Calculated properties

With r2SCAN, we obtain for Ge1 N3 P1 (P2_1, #4) a unit-cell volume (10 atoms) of 119.5 Å³. With HSE06, we obtain for Ge2 Os2 Y1 (I4/mmm, #139) a unit-cell volume (Z = 2) of 177.0 Å³. Calculations on Cd1 Zr3 (Pm-3m, #221) with PET-MAD-S 1.6 (machine-learned potential) yield a unit-cell volume (4 atoms) of 88.30 Å³. Calculations on Nb1 Ti1 (P4/nmm, #129) with PET-OMAD-S (machine-learned potential) yield a unit-cell volume of 67.92 Å³, a number of formula units Z of 2 and a volume per atom of 16.98 Å³.